Computed values

DFT-PBEsol gives ScRhNiSn (I4̄m2, #119) (in the unit cell of ScRhPtSn) an average Fermi velocity of 2.094 10⁵ m/s and a highest spin moment of any atom of 0.000 μB.

MS1 predicts that TaSb2 (I4/mmm) (on the lattice of HfSb2) (remark: doubtful) has an average Fermi velocity of 7.461 10⁵ m/s.

DFT (LDA) gives Sr₂Y (I4/mmm, #139) an average Fermi velocity of 1.632 10⁵ m/s.

DFT-PBEsol predicts that Hf₂NiIr (Fm3̄m, #225) (remark: doubtful) has an average Fermi velocity of 4.541 10⁵ m/s.